Simulation summary

| crystal | symmetry | functional | result |
|---|---|---|---|
| BaCaTi2O6 | Imm2, No. 44 | MACE-MPA-0+D3(BJ) (machine-learned potential) | volume of the unit cell (20 atoms) 244.2 Å³; volume per atom 12.21 Å³ |
| Fe5CuAl6 | Cmmm, No. 65 | r²SCAN | volume of the unit cell (Z = 2) 306.0 Å³ |
| Sb (elemental antimony) | Fm-3m, No. 225 | CHGNet 0.3.0 (machine-learned potential) | volume of the unit cell 109.9 Å³; number of atoms in the cell 4 |
| ilmenite-type ZnTiO3 | R-3 | PET-OMat-S (machine-learned potential) | volume of the unit cell (hexagonal axes, Z = 6) 321.1 Å³ |